Calculated properties

Calculations on ZrICl4 [C2/c] with optB86b-vdW yield a volume of the unit cell (Z = 4) of 749.0 Å³ and a volume per atom of 31.21 Å³.

Calculations on trigonal Co$_2$N [P$\bar{3}$1m] with PET-OMat-S (machine-learned potential) yield a volume of the unit cell of 81.08 Å³ and a number of formula units Z of 3.

Calculations on orthorhombic La$_2$SeS$_3$ [Imm2] with DFT (PBEsol) yield a volume of the unit cell of 311.4 Å³ and a number of formula units Z of 2.

With PET-OMAD-S (machine-learned potential), we obtain for Mg2STe [P3m1] a volume of the unit cell (4 atoms) of 110.0 Å³ and a volume per atom of 27.49 Å³.

Calculations on tetragonal BaAl$_2$ZrO$_6$ [P4/mmm] with DFT (LDA) yield a volume of the unit cell of 101.8 Å³ and a number of atoms in the cell of 10.

Calculations on CaB2O4 [Pbcn] with DFT (r2SCAN) yield a volume of the unit cell (28 atoms) of 307.7 Å³.

With DFT (r2SCAN), we obtain for orthorhombic ZrRhGe [Pnma] a volume of the unit cell of 200.6 Å³ and a number of atoms in the cell of 12.

Calculations on monoclinic Al$_5$GaNP$_3$As$_2$ [Pm] with PET-OMAD-S (machine-learned potential) yield a volume of the unit cell of 230.0 Å³ and a number of formula units Z of 1.